Simulation summary

Q: What does HSE06 hybrid DFT give for Mg4SSeTe2 (Cm)?
A: The lowest optical phonon at the zone centre (negative if imaginary) is 51.05 cm⁻¹.

Q: What does r2SCAN meta-GGA give for Hg2Li (P6222)?
A: The shear modulus is 5.7 GPa and the Young's modulus is 16.1 GPa.

Q: What does r2SCAN+rVV10 give for AgSb2Te3Cl (P21/m)?
A: The bulk modulus is 35 GPa.

Q: What does r2SCAN meta-GGA give for recoil-free γ-ray resonance absorption by ruthenium-99 in TaRu3Ca2Ba6O18 (P3m1)?
A: The mean isomer shift against Ru metal is 0.09 mm/s.

Q: What does r2SCAN meta-GGA give for Nb2FeNiSn2 (I-42d)?
A: The largest shear thickness coupling k2 is 10.5 %, the largest clamped film e31f is 2.26 C/m² and the largest harvesting figure is 13.9 GPa.

Task: estimate the DFT (PBEsol) result for WTa3Ti2C3 (P3m1).
Answer: lowest optical phonon at the zone centre (negative if imaginary) -42.87 cm⁻¹

Q: What does HSE06 + spin-orbit coupling give for n-type carriers in S4I2O15 (P1)?
A: The highest power factor over relaxation time (300 K) is 22 ×10¹⁰ W/(m K² s), the highest power factor over relaxation time (600 K) is 29 ×10¹⁰ W/(m K² s) and the highest power factor over relaxation time (900 K) is 33 ×10¹⁰ W/(m K² s).

Q: What does HSE06 hybrid DFT give for In migration by the interstitial mechanism in BeO (P63mc) (wurtzite, charge +1)?
A: The migration barrier (in all three dimensions) is 2.30 eV.

Task: estimate the r2SCAN meta-GGA result for Cs2AgMg2F7 (I4/mmm).
Answer: formation energy -3.1 eV/atom

Q: What does r2SCAN+rVV10 give for Pd2RhSe6 (C2/m)?
A: The field gradient Vzz (Rh) is 5.13 ×10²¹ V/m² and the field gradient's asymmetry (Rh) is 0.24.

Q: What does r2SCAN+U+rVV10 give for TiNaRb2Br6 (C2/m)?
A: The energy above hull is 1 meV/atom and the density is 3.85 g/cm³.

Task: estimate the r2SCAN meta-GGA result for Sn9La2Sr (P4/mmm).
Answer: states at the Fermi level per eV per atom of its element (Sr 4d) 0.26, states at the Fermi level per eV per atom of its element (La 5d) 0.46, states at the Fermi level per eV per atom of its element (La 4f) 0.23, states at the Fermi level per eV per atom of its element (Sn 5s) 0.076 and states at the Fermi level per eV per atom of its element (Sn 5p) 0.45

Task: estimate the r2SCAN meta-GGA result for NaCuSe2 (Pnnm).
Answer: electron mass (along c) 0.29 m_e, electron mass (along a) 1.6 m_e and electron mass (along b) 2.1 m_e

Q: What does r2SCAN+DMFT at 600 K with U = 4.6 eV and a fixed double counting give for SnTi5Sb2 (I4/mcm) (u: 4.6, double counting: fixed, bands: r2scan, kelvin: 600)?
A: The magnetic ions' share of the states at the poorer edge of the gap by DMFT, taken as 0 if there is no gap or a wide band sets it is 0.00 %.

Task: estimate the r2SCAN+U result for HfMoO4 (C2/m) (at 300 K).
Answer: cubic forces at classical thermal displacements percent of harmonic 14, four phonon percent of heat carrying phonons scattering 4 and tunnelling percent of conductivity 1

Q: What does PET-OMat-S (machine-learned potential) give for Hf3Sn2O10 (R-3m)?
A: The shear modulus (Hill average) is 88.81 GPa, the Young's modulus (Hill average) is 234.9 GPa, the elastic constant C11 is 356.2 GPa, the elastic constant C12 is 148.3 GPa, the elastic constant C13 is 188.5 GPa and the elastic constant C33 is 243.3 GPa.